First-principles data

crystal & symmetry & method & result \\
\hline
BaAgP & P63/mmc & r²SCAN & volume of the unit cell (6 atoms) 156.8 Å³ \\
Au$_3$Zr$_2$Ag & P4/mmm, tetragonal & HSE & volume of the unit cell (Z = 1) 114.7 Å³ \\
SnGeCSi$_5$ & P222, orthorhombic & r2SCAN-L & volume of the unit cell (Z = 1) 152.0 Å³ \\
MgCuZn₄O₆ & P3m1 & MACE-MPA-0 (machine-learned potential) & volume of the unit cell 147.3 Å³; number of atoms in the cell 12 \\
Cd3Zn2SeTe4 & I-4m2 & GGA-PBEsol & volume of the unit cell (20 atoms) 606.0 Å³ \\
ZrSi$_7$C$_8$ & Pm, monoclinic & GFN1-xTB (tight binding) & volume of the unit cell (16 atoms) 189.8 Å³; volume per atom 11.86 Å³ \\
La$_2$NI$_3$ & C2/c, monoclinic & r²SCAN & volume of the unit cell 794.4 Å³; number of formula units Z 4 \\
TiAlYSrO$_6$ & Pc, monoclinic & MS2 & volume of the unit cell 219.0 Å³; number of formula units Z 2; volume per atom 10.95 Å³ \\
Hf$_2$Sc$_3$Se$_6$ & C2/m, monoclinic & r2SCAN+rVV10 & volume of the unit cell (22 atoms) 467.9 Å³; volume per atom 21.27 Å³ \\
Hf$_3$NbO$_8$ & C222, orthorhombic & GGA-PBEsol & volume of the unit cell (Z = 2) 325.5 Å³; volume per atom 13.56 Å³ \\
LaYCu2O2Te2 & P4mm & MACE-MPA-0 (machine-learned potential) & volume of the unit cell 158.0 Å³; number of atoms in the cell 8 \\
CaF2-type cobalt disilicide & - & PET-OMat-S (machine-learned potential) & volume of the unit cell 153.7 Å³; number of atoms in the cell 12 \\